DFT results

Formula	Symmetry	Case	Method	Remark	Result
a-Ca2Ta2O7 on 4H-SiC	-	-	r²SCAN	a learned potential made the glass	insulator density 5.41 g/cm³; insulator's optical permittivity 3.30
trigonal Zn2Mn2Nb2O9	P-3c1	-	HSE06	-	computed least direct gap 3.33 eV
monoclinic Ba4AlNbO8	P21/c	-	r²SCAN	-	electron density of states mass 4.2 m_e; effective density of conduction states at 300 K 2.1e+20 per cm³; distance to the next conduction band 0.00 eV; hole mass 11 m_e; hole density of states mass 13 m_e; effective density of valence states at 300 K 1.2e+21 per cm³
monoclinic Ag5RhBr12	C2/m	-	r2SCAN+rVV10	-	net magnetic moment 0.22 μB/atom
Pd2AuZn9	P4/mmm	-	r²SCAN	-	reflectance (450 nm) 65 %; reflectance (550 nm) 69 %; reflectance (633 nm) 72 %; reflectance (650 nm) 73 %
orthorhombic AgTaS3	Cmcm	interstitial Ag	r2SCAN with HSE06 band edges	-	transition level above valence band (+1/0) 0.36 eV; transition level below conduction band (+1/0) 0.03 eV
monoclinic Pd3PtCu6	P21/m	-	r²SCAN	-	states at the Fermi level 0.24 per eV per atom
monoclinic PdAu6In2	C2/m	-	r²SCAN	-	colour CIELAB (L*) 84; colour CIELAB (a*) 4; colour CIELAB (b*) 8; colour CIELAB (C*) 9
orthorhombic MgZr3PdPt2In2	Amm2	-	r²SCAN	-	field gradient Vzz (Mg) -0.20 ×10²¹ V/m²; field gradient's asymmetry (Mg) 0.13; quadrupole coupling size (Mg) 0.961 MHz; highest NQR line (Mg) 0.287 MHz; field gradient Vzz (Pd) 6.54 ×10²¹ V/m²
tetragonal BaAg2Se2	I41/amd	-	HSE06	-	computed band gap 2.80 eV
orthorhombic LaAgAl	Imm2	-	r²SCAN	-	reflectance (450 nm) 55 %; reflectance (550 nm) 56 %; reflectance (633 nm) 58 %; reflectance (650 nm) 58 %
Li2YAsO	P4/mmm	-	r²SCAN	-	energy above hull 36 meV/atom; cohesive energy 4.54 eV/atom; density 4.21 g/cm³